Simulation summary

When Ba2NiWO6 in Fm-3m is calculated with r²SCAN+U, the unit cell volume (Z = 4) is 528.8 Å³.

When SrPbGeSe4 in Ama2 is calculated with r²SCAN+rVV10, the unit cell volume is 794.0 Å³ and the number of atoms in the cell is 28.

When ZrHfSe4 in P-4m2, #115 is calculated with PET-OMat-S+D3(BJ) (machine-learned potential), the unit cell volume is 141.1 Å³ and the number of formula units Z is 1.

We ran PET-OMat-S (machine-learned potential) on Ni3Pt3FeMn in Pmm2, #25 and found that its unit cell volume is 105.5 Å³ and its number of atoms in the cell is 8.